{"compound": "monoclinic Rb3Nb2AsSe11", "space_group": "Cc", "method": "r2SCAN+rVV10", "reaction energy for release of solid selenium [eV per Se atom]": 0.20, "weight loss as selenium in the first decomposition step [%]": 20.3}